DFT results

orthorhombic TaB4 in Cmcm
functional: r2SCAN
volumetric mass density: 9.05 g/cm³
E_coh: 6.87 eV per atom
density of states at the Fermi level: 0.208 per eV per atom